PtSrO3 (space group Imma, No. 74), ε_biax = +2% in the (100) plane
functional: HSE
longest center-to-vertex distance in the Pt coordination polyhedron: 2.067 angstrom
strain perpendicular to the (100) plane: -1.588 %